* In7P4As2Sb (space group R3m): GGA-PBEsol volume 27 Å³/atom